Simulation summary

YbPtGe (Pnma) by r2SCAN → electrons per atom (filled shells, Ge 4s) 1.3, band centre from the Fermi level (filled shells, Ge 4s) -9.06 eV, electrons per atom (filled shells, Ge 4p) 2.8, band centre from the Fermi level (filled shells, Ge 4p) -3.32 eV